First-principles data

| Formula | Space group | System | Method | Remark | Result |
|---|---|---|---|---|---|
| Ba2BiMgSe5 | Cmc21 | - | r2SCAN+rVV10 | - | ρλ product along the least favorable axis 90.5 ×10⁻¹⁶ Ω m² |
| PtCl2Br2 | P2/m | - | HSE06+D3(BJ) | doubtful | calculated bandgap energy 1.64 eV |
| Ag2SeO3 | P21/c | holes | HSE06 + spin-orbit coupling | - | max. power factor/τ (T = 300 K) 15 ×10¹⁰ W/(m K² s); max. power factor/τ (T = 600 K) 27 ×10¹⁰ W/(m K² s); max. power factor/τ (T = 900 K) 32 ×10¹⁰ W/(m K² s) |
| In4GaAs4P | Imm2, no. 44 | - | r²SCAN | - | density 5.348 g/cm³; mean nearest-neighbour (NN) spacing 2.546 Å; unit cell dimension a 4.216 Å; unit cell dimension b 21.20 Å; c lattice constant 5.974 Å; average distance d_avg from Ga to the 4 nearest atoms 2.463 Å |
| Ba2AlF7 | C2/c | - | r²SCAN | - | K/G 3.07; longitudinal sound velocity 4.14 km/s; shear-wave speed cs 1.97 km/s; mean sound speed 2.22 km/s; T_Debye 263 K; minimum lattice thermal conductivity 0.71 W m⁻¹ K⁻¹ |
| carlfriesite (CaTe3O8) | - | oxygen-site nitrogen, Wyck. 8f, x/a = 0.1, y/b = 0.09, z/c = 0.41 | r2SCAN with HSE06 band edges | - | free-to-bound emission linewidth at 300 K (electron capture in charge state 0) 0.68 eV |
| PtGeSe3 | C2/m, no. 12 | - | r2SCAN + spin-orbit coupling | The undoped crystal's own electrons and holes change the coefficient by 10 μV/K or more up to 10¹⁸ per cm³ at 900 K, and the second set's often at heavier doping and lower temperature too. Those values hang on the gap, and on giving electrons and holes the same relaxation time. r2SCAN usually makes a gap too narrow. HSE06 gives these bands a gap of 1.34 eV | 600 K thermoelectric power (TEP) without doping -309 μV/K; 900 K thermoelectric power (TEP) without doping -240 μV/K |
| Pd2AuAl2 intermetallic | Cmc2_1, no. 36 | - | r²SCAN | - | minimum Pd–Al interatomic distance 2.53 Å; minimum Au–Al interatomic distance 2.61 Å |
| sodium cadmium fluoride Na2Cd2F7 | Cmmm, no. 65 | - | r²SCAN | - | minimum Cd–F interatomic distance 2.16 Å; minimum Na–F interatomic distance 2.21 Å |
| KFe3(SeO4)2(OH)6 | R-3m | - | r2SCAN+U and HSE06 | - | band center of the strongest IR absorption 3542 cm^-1; IIR of the strongest band 4101 km/mol; total infrared intensity 19541 km/mol; highest longitudinal-optic (LO) polar mode frequency 3594 cm^-1 |
| C19H14F2O5 | P-1, no. 2 | - | HSE | - | calculated bandgap energy 3.63 eV |
| In0.6875Al0.3125As0.6875Sb0.3125–GaSb heterointerface, pseudomorphic on GaSb(110) | - | - | HSE06 + spin-orbit coupling | - | CBO (GaSb relative to In0.6875Al0.3125As0.6875Sb0.3125) 0.459 eV; VBO (In0.6875Al0.3125As0.6875Sb0.3125 relative to GaSb) -0.469 eV; calculated band gap Eg of In0.6875Al0.3125As0.6875Sb0.3125 0.603 eV; calculated band gap Eg of GaSb 0.593 eV |